Computed values

TlFe(PO4)2 [I-4m2] was studied in r2SCAN+U, where its E_f equals -1.94 eV/atom. Within HSE06, MoNi3Pd4 [P-4m2] is found to have an electronic DOS in a window of about ±0.4 eV centered on the Fermi energy of 0.583 states/eV per atom.